Compound & Space group & Theory & Result \\
\hline
MnSi(BO3)2 & R-3 & r2SCAN+U & average on-site IFC (Mn) 123 N/m; average on-site IFC (Si) 467 N/m; average on-site IFC (B) 639 N/m; average on-site IFC (O) 391 N/m \\
Ba$_2$LaSbO$_6$ & No. 148 & r2SCAN meta-GGA & average on-site IFC (Ba) 83 N/m; average on-site IFC (La) 234 N/m; average on-site IFC (Sb) 562 N/m; average on-site IFC (O) 159 N/m \\